Computed values

r2SCAN run on PdAg4Zn15 (space group P4/mmm) finished: E_f = -0.07 eV/atom
PBEsol run on TaNiIr2 (space group I-4m2) finished: lowest optical-branch frequency at the BZ center (negative for an imaginary mode) = 100.1 cm⁻¹
r2SCAN run on Zr2CoNi6 (space group C2/m) finished: V/N = 12.7 A^3/atom
r2SCAN run on La4IrIn3 (space group P4/mmm) finished: ρλ product along the least favorable axis = 36.9 ×10⁻¹⁶ Ω m², spin polarization of the current = -7 %
r2SCAN+rVV10 with HSE06 band edges run on orthorhombic Ba5Sb4(201)/monoclinic La2SiO5(010) interface finished: valence-band edge of Ba5Sb4 above that of La2SiO5 = 3.62 eV, conduction-band edge of Ba5Sb4 above that of La2SiO5 = -1.91 eV
r2SCAN run on LaPd6Sn (space group P4/mmm) finished: E_f = -0.64 eV/atom
r2SCAN+U run on CoMnAlO4 (space group P4_122), at 300 kelvin finished: cubic force at classical thermal amplitudes (% of harmonic) = 15, four-phonon scattering as a percentage of all scattering of heat-carrying phonons = 2, wave-like tunneling share of κL in percent = 4
r2SCAN run on Pb2As3O6Br (space group P2_1/m) finished: Pb 6s orbital occupancy per atom = 1.9, occupied Pb 6s band centre relative to the VBM = -5.63 eV, Pb 6p orbital occupancy per atom = 1.0, occupied Pb 6p band centre relative to the VBM = -2.86 eV, As 4s orbital occupancy per atom = 1.4, occupied As 4s band centre relative to the VBM = -7.07 eV
r2SCAN run on SrMg2 (space group Imma) finished: mean net atomic charge of Sr from Bader analysis = 1.23 e, mean net atomic charge of Mg from Bader analysis = -0.62 e
HISS run on Zn4SeTe3 (space group P4/mmm) finished: lowest optical-branch frequency at the BZ center (negative for an imaginary mode) = -102.8 cm⁻¹
PBEsol+D3(BJ) run on PbSbO2I, film with its surfaces parallel to the (110) planes, roughly 11 angstroms thick, using the ordered phase's crystallographic axes finished: calculated energy band gap = 2.28 eV
WC run on CaTiGa (space group P4/nmm) finished: average DOS within approximately ±0.2 eV of the Fermi level = 0.863 states/eV per atom
HSE06 run on Bi in place of Ge or Si at the interface of Ge on Si0.25Ge0.75(001), 1.59×10¹⁴ per cm² (remark: the alloy is an ordered stand-in) finished: site energy when replacing germanium in the interior of Si0.25Ge0.75, with the main interface site taken as zero = 0.00 eV, ΔE vs. main interface site (Ge site, 3rd atomic layer of Si0.25Ge0.75) = 0.00 eV, energy of the substitutional solute in the first atomic layer on the Ge side, relative to the primary interface site = 0.00 eV, relative energy E_rel on an interior Ge lattice site (main interface site taken as zero) = 0.01 eV
HSE06, with a core hole run on LiNbO3-type ZnSnO3 (space group R3c) finished: largest O 1s core-level shift between sites in HSE06 = 0.00 eV
r2SCAN run on SrIr2Sb2 (space group P4/nmm), (201) surface finished: workfunction = 3.50 eV
r2SCAN run on Sr2ZnRhO6 (space group Fm-3m) finished: average atomic basin volume of strontium from Bader analysis = 16.0 Å³, average atomic basin volume of zinc from Bader analysis = 7.8 Å³, average atomic basin volume of rhodium from Bader analysis = 9.2 Å³, average atomic basin volume of oxygen from Bader analysis = 12.3 Å³
r2SCAN run on LiHo3Ge2O8F2 (space group C2/c), at 600 kelvin finished: frequency at which the normalised accumulated lattice thermal conductivity for 100 nm crystallites reaches 50% = 52 cm⁻¹, frequency at which the normalised accumulated lattice thermal conductivity for 100 nm crystallites reaches 90% = 220 cm⁻¹
r2SCAN run on Sr3Al3Ge2SbO14 (space group P321) finished: m* of holes parallel to the (001) plane = 11 m_e, hole effective mass along the c axis = 2.9 m_e
r2SCAN+rVV10 with HSE06 band edges run on wurtzite gallium antimonide, oxygen substitutional on antimony, in the growth environment that most promotes this defect (remark: further charges may be stable) finished: defect formation energy at mid-gap = 2.51 eV
r2SCAN+rVV10 run on CsKHfSe3 (space group C2/c) finished: K quadrupolar coupling magnitude = 1.69 MHz, frequency of the uppermost K NQR line = 0.940 MHz, Hf-site Vzz = -9.42 ×10²¹ V/m², electric field gradient asymmetry η at the hafnium nucleus = 0.46, Hf quadrupolar coupling magnitude = 767 MHz, frequency of the uppermost Hf NQR line = 161 MHz
r2SCAN with HSE06 band edges run on InAsF6 (space group R-3), F vacancy, in the growth that favours it most (remark: further charges may be stable) finished: defect formation energy at mid-gap = -0.09 eV
PET-OMat-S (machine-learned potential) run on NbV4Ir (space group F-43m) finished: E_f = -0.13 eV/atom
r2SCAN+rVV10 run on Ba2ZnGeO (space group P2_1/m) finished: maximum phonon frequency = 446 cm⁻¹, maximum longitudinal phonon frequency at the Gamma point = 446 cm⁻¹, centroid of the phonon DOS = 140 cm⁻¹, Debye temperature from the first moment of the phonon density of states = 268 K, widest phononic band gap = 122 cm⁻¹, zero-point vibrational energy (ZPVE) = 26.0 meV per atom
r2SCAN+U shifted to the HSE06 gap run on YMo16O44 (space group P1) finished: refractive index at 39° from [001] at a wavelength of 589 nm = 2.65, refractive index at 589 nm for light polarized at 8° to a = 2.75, refractive index at 589 nm for light polarized at 39° to b = 3.07